(ScₓIn₁₋ₓ)₂Si₂O₇ (x = 0.1) (C2/m), substitutionally disordered alloy by HSE -> calculated VBM–CBM gap 4.9 eV
SiSe₂(110) on AgCuS(010) by r2SCAN+rVV10 -> work of separation W_sep 0.154 J/m^2, minimum interfacial distance 2.44 angstrom, interface dipole potential -0.757 eV
BeIn2S4 (Fd-3m) by r²SCAN -> volume per atom 20 Å³ per atom
BaLaInSe4 (P21) by HSE -> calculated direct band gap 2.39 eV
BaSiN2 (Pnma) by r²SCAN -> main component Vzz of the EFG tensor at Ba 11.1 ×10²¹ V/m², Ba-site field-gradient asymmetry parameter 0.86, magnitude of the Ba quadrupole coupling constant 63.4 MHz, highest nuclear quadrupole resonance frequency of barium 35.4 MHz, main component Vzz of the EFG tensor at Si -0.84 ×10²¹ V/m², Si-site field-gradient asymmetry parameter 0.39
SrPtO₃ (Cmcm), temperature: 600 K by r²SCAN -> lattice thermal conductivity along the a axis 22 W m-1 K-1, lattice thermal conductivity along [010] 6.1 W m-1 K-1, κL along c 10 W m-1 K-1
K2NaCaI5 (Cmc21) by r2SCAN+rVV10 -> calculated VBM–CBM gap 4.2 eV
VCoPd (C2/m) by r²SCAN -> N_3d(EF) of V in states/(eV·V atom) 0.81, N_3d(EF) of Co in states/(eV·Co atom) 0.40, N_4d(EF) of Pd in states/(eV·Pd atom) 0.18
MgLa₂CoO₆ (R3̄), +0.8% axial strain in the [0001] direction by PBEsol+SOC -> calculated VBM–CBM gap 0.0 eV
VPt₂SSe₅ (P3m1) by HSE12 -> total magnetic moment per atom 0.1 μB/atom
CeHf₇O₁₆ (P1̄) by r²SCAN -> shear modulus G 85 GPa, modulus of elasticity 224 GPa
Sr2FeO3Br (P4/nmm), (001) surface, ending in Br over Sr by r2SCAN+U+rVV10 -> E_surf 0.2 J/m^2